Simulation summary

## Ti₂Si₃ [Fmmm], neutral H interstitial, 30-site supercell, μ_Si at the Si-rich limit
DFT-r2SCAN results
defect formation energy: 0.58 eV

## Rh₃BiTe [Pmc2₁]
DFT-r2SCAN results
cell volume per atom: 20.1 Å^3/atom

## DyPtF₇ [P2₁/c]
DFT-r2SCAN results
CBM effective mass: 5.70 m0

## MgPbSe2 [R3m]
DFT-r2SCAN results
cell volume per atom: 25.0 Å^3/atom

## C₁₁H₁₇NO₃S [P-1]
r2SCAN+rVV10 results
magnitude of the S quadrupole coupling constant: 4.11 MHz
highest ν_NQR(S): 2.16 MHz

## EuB₆ [Pm-3m]
DFT-HSE06 results
cell length a: 4.167 Å
experiment: a = 4.184 Å (polycrystal)

## amorphous zirconium silicon lanthanum hafnium oxide (Zr₀.₆₅Si₀.₁₉La₀.₁₁Hf₀.₀₅O₁.₉₄₅)
r2SCAN+rVV10 results
remark: a learned potential made the glass
mass density (ρ): 5.214 g/cm^3
elastic modulus (E): 118.810 GPa
average coordination number of the cations: 6.074
average bond length d_avg: 2.116 Å
ΔE_form: -3.553 eV per atom

## ScGe [Pnma], neutral Sc interstitial, 32-atom cell, Sc-rich
SevenNet-l3i5 (machine-learned potential) results
defect formation energy: 3.29 eV

## Cu₂ZnPbS₂Se₂ [Fmm2]
DFT-PBEsol results
incompressibility: 67 GPa

## Sc2Mn3Ru [P63/mmc], double counting: fixed, bands: r2scan, kelvin: 600
r2SCAN+DMFT at 600 K with a fixed double counting results
share of the density of states projected onto magnetic ions at the poorer gap edge in dynamical mean-field theory (0 if there is no gap or a wide band sets it): 0.00 %

## scheelite SrWO₄ [I4₁/a], Sr-site Nd, defect formation energy minimized over growth conditions
r2SCAN with HSE06 band edges results
remark: further charges may be stable
formation energy with the Fermi level at midgap: -1.12 eV

## BaAg₂SnSe₄ [I222], Ba-site K, defect formation energy minimized over growth conditions
r2SCAN+rVV10 with HSE06 band edges results
remark: Its formation energy is below zero at every Fermi level, so either the crystal takes up this defect in bulk, or a competing phase that would limit it isn't listed
formation energy E_f of the defect with charge 0 for a Fermi level at the top of the valence band: -0.28 eV
formation energy E_f of the defect with charge -1 for a Fermi level at the top of the valence band: -0.25 eV